DFT results

With r²SCAN, we obtain for SrPdIn (Pnma, orthorhombic) a ħω_max of 19 meV.

With r²SCAN, we obtain for V<sub>3</sub>Cu (Cmmm, orthorhombic) a ħω_max of 42 meV.

With r²SCAN, we obtain for Ti6Ge5 (Ibam) a ħω_max of 47 meV.

With r²SCAN, we obtain for TaMoC (P4/nmm, tetragonal) a ħω_max of 84 meV.